Simulation summary

When CdAtBr (P21/m) is calculated with r2SCAN shifted to the HSE06 gap with spin–orbit coupling, the n (λ = 589 nm, E at 12° to a) is 2.45, the index of refraction at 589 nm for light polarized 15° from the c-axis is 2.52 and the refractive index for 589 nm light polarised parallel to the b-axis is 2.62.